First-principles data

A configurationally random alloy of Y0.625Gd0.375VO4 in I41/amd was studied in HSE, where its calculated energy band gap equals 4.49 eV. CuLa2CaSr in P4/mmm was studied in MACE-MPA-0 (machine-learned potential), where its lowest zone-centre optic mode frequency (negative when imaginary) equals 27.10 1/cm. Within r2SCAN+rVV10, a WTe2/W0.25Mo0.75Te2 heterobilayer is found to have an interface binding energy of 17.20 meV/Å^2 and a vdW gap width of 3.899 Å. P63/mmc VP (10-10) with a P4/mmm FePt (001) overlayer was studied in r2SCAN+rVV10, where its W_sep equals 4.20 J m-2, its closest atomic contact across the interface equals 2.22 Å and its contact potential difference Φ(FePt) − Φ(VP) equals -0.486 eV. a (211)-oriented Ba2Sb2O7 surface in Imma was studied in r²SCAN, where its surface energy equals 1.12 J m-2. Within r2SCAN+rVV10, C16H15NO2S in P-1 is found to have a V/N of 9.2 Å³/atom. a (10-11)-oriented Ir2SrP2 surface in P3221 (terminated by half a plane of SrIr over P, from the bulk band edges) was studied in HSE, where its conduction band minimum below the vacuum level equals 3.24 eV. Within r²SCAN, V3Fe2CuO12 in P-1 is found to have a TD-DFT reflectivity R at λ = 58.4 nm of 4.9 %, a TD-DFT reflectivity R at λ = 30.4 nm of 0.58 %, a 1/α at 58.4 nm (TDDFT) of 10.7 nm and a 1/α at 30.4 nm (TDDFT) of 18.0 nm. HgMg6S6Se in R3m was studied in r²SCAN, where its lowest zone-centre optic mode frequency (negative when imaginary) equals 22.23 1/cm. AgBaBr3 in C2/m was studied in r2SCAN+rVV10, where its d_NN(Ag–Br) equals 2.64 Å and its d_NN(Ba–Br) equals 3.21 Å. PdTaS2 in P-6m2 (in the VPdS2 lattice) was studied in OFR2, where its N(E) within ~0.2 eV of E_F equals 0.400 states/eV per atom and its Fermi velocity averaged over the Fermi surface equals 4.266 10⁵ m/s. Within r²SCAN, Co8Mn3Si5 in Pm-3m is found to have a vibrational free energy F_vib at T = 50 K of 49 meV/atom, a vibrational free energy F_vib at T = 100 K of 48 meV/atom, a vibrational free energy F_vib at T = 200 K of 39 meV/atom, a vibrational free energy F_vib at T = 298 K of 21 meV/atom, a vibrational free energy F_vib at T = 600 K of -75 meV/atom and a vibrational free energy F_vib at T = 1000 K of -261 meV/atom. Within r²SCAN, Fe2Ni6Cu in C2/m is found to have an elastic modulus c46 of -1.5 GPa. C24H32N2NiO10 in P-1 was studied in r2SCAN+rVV10, where its CBM effective mass equals 5.70 m0. Within r2SCAN+rVV10, BiAcK2S4 in P2/m is found to have an average partial charge on potassium by Bader partitioning of 0.81 e, an average partial charge on bismuth by Bader partitioning of 1.37 e, an average partial charge on actinium by Bader partitioning of 2.05 e and an average partial charge on sulfur by Bader partitioning of -1.26 e. Within LDA, Mo2LaGe2C in P4/mmm (remark: doubtful: it includes the strain energy of another functional's geometry) is found to have a ΔH_f of -0.40 eV atom⁻¹.